{"compound": "Mg2CoV2O8", "space_group": "Cmce", "method": "HSE06", "maximum absolute local magnetic moment on Co (atomic-sphere integration) [μ_B]": 2.60}
{"compound": "AgNi2TeO6", "space_group": "P1", "method": "HSE06", "maximum absolute local magnetic moment on Ni (atomic-sphere integration) [μ_B]": 1.71, "maximum absolute local magnetic moment on Ag (atomic-sphere integration) [μ_B]": 0.49, "maximum absolute local magnetic moment on O (atomic-sphere integration) [μ_B]": 0.15}
{"compound": "Rb2K2PdO4", "space_group": "C2/m", "method": "HSE06", "maximum absolute local magnetic moment on Pd (atomic-sphere integration) [μ_B]": 0.68, "maximum absolute local magnetic moment on O (atomic-sphere integration) [μ_B]": 0.34}
{"compound": "CsMgCo2Br8", "space_group": "P-1", "method": "HSE06", "maximum absolute local magnetic moment on Co (atomic-sphere integration) [μ_B]": 2.68, "maximum absolute local magnetic moment on Br (atomic-sphere integration) [μ_B]": 0.22}
{"compound": "CuZnV2O7", "space_group": "C2", "method": "HSE06", "maximum absolute local magnetic moment on Cu (atomic-sphere integration) [μ_B]": 0.76}
{"compound": "LaBiMn2O6", "space_group": "Pmc21", "method": "HSE06", "maximum absolute local magnetic moment on Mn (atomic-sphere integration) [μ_B]": 3.35}
{"compound": "YZr9O20", "space_group": "P1", "method": "HSE06", "maximum absolute local magnetic moment on O (atomic-sphere integration) [μ_B]": 0.52}
{"compound": "Fe(SO4)2", "space_group": "C2/m", "method": "HSE06", "maximum absolute local magnetic moment on Fe (atomic-sphere integration) [μ_B]": 3.59}
{"compound": "Sr2MnF6", "space_group": "P42/mnm", "method": "HSE06", "maximum absolute local magnetic moment on Mn (atomic-sphere integration) [μ_B]": 4.30}
{"compound": "double perovskite Mn2FeSbO6", "method": "HSE06", "maximum absolute local magnetic moment on Mn (atomic-sphere integration) [μ_B]": 4.21, "maximum absolute local magnetic moment on Fe (atomic-sphere integration) [μ_B]": 4.05, "maximum absolute local magnetic moment on O (atomic-sphere integration) [μ_B]": 0.12}
{"compound": "NiSbSe4", "space_group": "P2/m", "method": "HSE06", "maximum absolute local magnetic moment on Ni (atomic-sphere integration) [μ_B]": 1.01}
{"compound": "NaCd2CrF8", "space_group": "Cmmm", "method": "HSE06", "maximum absolute local magnetic moment on Cr (atomic-sphere integration) [μ_B]": 2.44}
{"compound": "BaNiFeF7", "space_group": "Cc", "method": "HSE06", "maximum absolute local magnetic moment on Fe (atomic-sphere integration) [μ_B]": 4.06, "maximum absolute local magnetic moment on Ni (atomic-sphere integration) [μ_B]": 1.74, "maximum absolute local magnetic moment on F (atomic-sphere integration) [μ_B]": 0.12}
{"compound": "CeTiO3Br", "space_group": "C2/m", "method": "HSE06", "maximum absolute local magnetic moment on Ce (atomic-sphere integration) [μ_B]": 0.92}
{"compound": "Sr2CuO2Cl2", "space_group": "I4/mmm", "method": "HSE06", "maximum absolute local magnetic moment on Cu (atomic-sphere integration) [μ_B]": 0.67, "measured": "ordered moment 0.34 μB (for Cu, neutron scattering)"}
{"compound": "Ni3AlO6", "space_group": "P-3m1", "method": "HSE06", "maximum absolute local magnetic moment on Ni (atomic-sphere integration) [μ_B]": 1.70, "maximum absolute local magnetic moment on O (atomic-sphere integration) [μ_B]": 0.24}
{"compound": "KCaMoF6", "space_group": "P-31c", "method": "HSE06", "maximum absolute local magnetic moment on Mo (atomic-sphere integration) [μ_B]": 1.76}
{"compound": "Ru7IrO16", "space_group": "Immm", "method": "HSE06", "maximum absolute local magnetic moment on Ru (atomic-sphere integration) [μ_B]": 1.07, "maximum absolute local magnetic moment on Ir (atomic-sphere integration) [μ_B]": 0.41}
{"compound": "Ce3VO6", "space_group": "R-3", "method": "HSE06", "maximum absolute local magnetic moment on V (atomic-sphere integration) [μ_B]": 1.62, "maximum absolute local magnetic moment on Ce (atomic-sphere integration) [μ_B]": 0.93}
{"compound": "FrK2PtO2", "space_group": "Pnnm", "method": "HSE06", "maximum absolute local magnetic moment on Pt (atomic-sphere integration) [μ_B]": 0.43, "maximum absolute local magnetic moment on O (atomic-sphere integration) [μ_B]": 0.21}
{"compound": "NaNi(CO3)(SO4)", "space_group": "P21", "method": "HSE06", "maximum absolute local magnetic moment on Ni (atomic-sphere integration) [μ_B]": 1.48, "maximum absolute local magnetic moment on O (atomic-sphere integration) [μ_B]": 0.17}
{"compound": "Mg3V2Si4O14", "space_group": "C2/c", "method": "HSE06", "maximum absolute local magnetic moment on V (atomic-sphere integration) [μ_B]": 1.50}
{"compound": "PtRhF6", "space_group": "P-1", "method": "HSE06", "maximum absolute local magnetic moment on Pt (atomic-sphere integration) [μ_B]": 0.56}
{"compound": "LiSr2RuN4", "space_group": "P21/m", "method": "HSE06", "maximum absolute local magnetic moment on Ru (atomic-sphere integration) [μ_B]": 0.37}